Computed values

hybrid DFT (HSE06) predicts that Na₂HI (P4/mmm, tetragonal) has a volume of the unit cell (Z = 1) of 110.9 Å³.
SevenNet-l3i5 (machine-learned potential) gives MnHfO3 (R-3) a conventional cell volume (hexagonal axes) of 374.2 Å³ and a number of formula units Z of 6.
DFT (PBEsol) gives Zr3Rh2PdAl3 (P-62m) a unit cell volume (Z = 1) of 152.8 Å³.
GFN1-xTB (tight binding) predicts that InGa3AlP3As2 (C222) has a cell volume V of 920.4 Å³ and a number of formula units Z of 4.